Simulation summary

crystal; space group; case; functional; N(E) within ~0.2 eV of EF [states/eV per atom]; ΔE vs. the undeformed cell [meV per atom]; σ (uniaxial, tension positive) [GPa]
Pd₃Cu₇; #12; -2.4% strain applied along the [001] axis; PBEsol; 0.327; 4.911; -5.286